Simulation summary

## PbLaBi3Nb2O11Te (space group No. 11)
r2SCAN results
unit cell volume: 606.1 Å³
number of formula units Z: 2